{"formula": "ordered Ge0.5SiSn0.5C", "sg": "Cm, No. 8", "xc": "PET-OMAD-S (machine-learned potential)", "cell volume V [Å³]": 180.0, "number of atoms in the cell": 12, "volume per atom [Å³]": 15.00}
{"formula": "Cl2H8N4Zn", "sg": "C2/m, No. 12", "xc": "HSE06 hybrid DFT", "unit cell volume [Å³]": 294.6, "number of atoms in the cell": 30}
{"formula": "Al4AsLi8", "sg": "R-3m, No. 166", "xc": "DFT (PBE)", "volume of the conventional unit cell (hexagonal axes, Z = 3) [Å³]": 611.5}
{"formula": "P2Y3", "sg": "R-3m, No. 166", "xc": "DFT (PBEsol)", "unit cell volume (hexagonal axes, 15 atoms) [Å³]": 379.8, "volume per atom [Å³]": 25.32}
{"formula": "ordered Cd0.75Zn0.25O", "sg": "P-43m, No. 215", "xc": "HSE06 hybrid DFT", "cell volume V [Å³]": 120.8, "number of atoms in the cell": 8}
{"formula": "C11H13Cl2N3OPt", "sg": "P-1, No. 2", "xc": "r²SCAN+rVV10", "cell volume [Å³]": 659.1, "number of atoms in the cell": 62}
{"formula": "ScTe4Y", "sg": "C2/c, No. 15", "xc": "DFT (PBEsol)", "unit-cell volume (24 atoms) [Å³]": 662.1}
{"formula": "kotulskite (palladium monotelluride)", "sg": "P63/mmc, No. 194", "xc": "PET-OMat-S (machine-learned potential)", "cell volume V [Å³]": 88.16, "number of formula units Z": 2, "volume per atom [Å³]": 22.04}
{"formula": "Ga4PAs3", "sg": "Amm2", "xc": "SevenNet-0 (machine-learned potential)", "unit-cell volume [Å³]": 367.1, "number of formula units Z": 2}
{"formula": "Pt2V", "sg": "Cmcm, No. 63", "xc": "r2SCAN meta-GGA", "unit cell volume [Å³]": 173.7, "number of formula units Z": 4, "volume per atom [Å³]": 14.47}
{"formula": "CoFe6Ni", "sg": "P-6m2, No. 187", "xc": "MACE-MPA-0 (machine-learned potential)", "unit cell volume [Å³]": 95.48, "number of formula units Z": 1}
{"formula": "Ag2AsO6Ta", "sg": "R-3, No. 148", "xc": "r2SCAN meta-GGA", "volume of the conventional unit cell (hexagonal axes) [Å³]": 328.4, "number of atoms in the cell": 30, "volume per atom [Å³]": 10.95}
{"formula": "Cl2Mg3Te2", "sg": "I213, No. 199", "xc": "PET-MAD-S 1.6 (machine-learned potential)", "unit cell volume [Å³]": 703.0, "number of formula units Z": 4}
{"formula": "SiSn", "sg": "Fm-3m, No. 225", "xc": "revPBE", "unit cell volume [Å³]": 186.7, "number of formula units Z": 4}
{"formula": "CsSe2TeTl", "sg": "C2/m, No. 12", "xc": "DFT (PBEsol)", "unit cell volume (20 atoms) [Å³]": 695.8}
{"formula": "AgAlAu2", "sg": "Immm, No. 71", "xc": "DFT (PBEsol)", "volume of the conventional unit cell [Å³]": 130.9, "number of atoms in the cell": 8}